DFT results

r2SCAN gives ordered BaIn0.8Ga0.2 [P4/mmm, tetragonal] an average Bader volume of Ba of 31.3 Å³, an average Bader volume of In of 46.6 Å³ and an average Bader volume of Ga of 41.3 Å³.
r2SCAN predicts that a neutral S vacancy in CuInGeS4 [I-4] (S-rich) has a defect formation energy (no ionic relaxation) of 2.83 eV and a variation of the total magnetic moment of 0.0 μ_B.
r²SCAN+rVV10 gives V2AgTe4 [I41/amd, tetragonal] an electronic density of states N(EF) with SO coupling of 0.52 per eV per atom.
r2SCAN predicts that Hf2TiNi3PdAs4 [Pm] has an average Bader volume of Hf of 13.4 Å³, an average Bader volume of Ti of 10.4 Å³, an average Bader volume of Ni of 13.0 Å³, an average Bader volume of Pd of 18.0 Å³ and an average Bader volume of As of 20.3 Å³.
r2SCAN gives Ga9Mn2Y3 [Immm, orthorhombic] (remark: metallic, and in good metals electrons carry most of the heat) a bulk-to-shear modulus ratio of 1.40, a longitudinal speed of sound of 5.00 km s⁻¹, a transverse wave speed cT of 3.02 km s⁻¹, a Debye velocity of 3.34 km s⁻¹, a characteristic Debye temperature Θ of 379 K and an amorphous limit of the lattice thermal conductivity of 0.89 W/m-K.
r2SCAN gives Zn2AuMg3 [Cmmm, orthorhombic] a Fermi-level density of states of 0.29 per eV per atom.
r²SCAN + spin-orbit coupling gives Ti4NbFe5 [P4/mmm] an anisotropy constant K of 0.073 MJ/m³ and a magnetic anisotropy energy (MAE) of 0.030 meV per magnetic atom.
r²SCAN+U gives MgZn6Mn12O24 [P1] a calculated minimum direct band gap of 1.05 eV.
r2SCAN predicts that Zr2Sc4S9 [P-3c1, trigonal] has a Fermi-level density of states of 0.26 per eV per atom.
HSE06 predicts that Na on Ga's site in beta-Ga2O3 [C2/m] (site 4i at 0.34 0 0.19) has a (2-/-) level relative to the valence band maximum of 1.47 eV and a (2-/-) level's depth below the conduction band minimum of 2.74 eV.
r²SCAN with HSE06 band edges gives a silicon atom occupying a vanadium lattice site in VGaO4 [C2/m, monoclinic] a no. of unpaired e⁻ (charge 0) of 1 and a no. of unpaired e⁻ (charge -1) of 0.00.
r2SCAN predicts that Pt3Si [C2/m, monoclinic] has an area-weighted mean surface energy from the Wulff construction of 1.59 J m-2, a surface area fraction of the dominant form on the equilibrium crystal shape of 31 %, a flatness of the equilibrium crystal shape of 1.01, an elongation ratio of the Wulff shape of 1.03, a sphericity of the equilibrium crystal shape of 0.94 and a formation energy at a particle size of 5 nm of -0.343 eV per atom.
r²SCAN+U+rVV10 predicts that CsKNiI4 [P21/m] has a net spin moment of 0.00 μ_B/atom.
r²SCAN+rVV10 predicts that SnAgCsCl6 [P312, trigonal] has an electron effective mass of 1.70 m0.
HSE06 predicts that RuMoTi2 [Fm-3m, cubic] has an enthalpy of formation of -0.44 eV per atom.
r2SCAN gives Al5PdRu4 [P4/mmm, tetragonal] a resistivity × MFP, worst axis of 19.7 ×10⁻¹⁶ Ω m².